DFT results

Formula	Symmetry	System	Functional	Lattice thermal conductivity [W m-1 K-1]	Lattice thermal conductivity κ_pure of isotopically pure material [W m-1 K-1]	Lattice thermal conductivity at a grain size of 100 nm [W m-1 K-1]	Lattice heat diffusivity [mm²/s]	CV per unit volume [MJ/(m³ K)]	Mode-heat-capacity-weighted average anharmonic linewidth as a percentage of frequency
orthorhombic BaSr₂As₄	Fdd2, No. 43	temperature: 300 K	r2SCAN+rVV10	1.4	1.4	0.99	1.0	1.35	1.8